| Formula | Symmetry | experiment | Theory | ΔEf^RPA [eV/atom] |
|---|---|---|---|---|
| rock-salt LaP | Fm-3m | formation enthalpy -72.2 kcal/mol (NaCl type) | the RPA on formation and cohesion (on r2SCAN's orbitals) | -1.70 |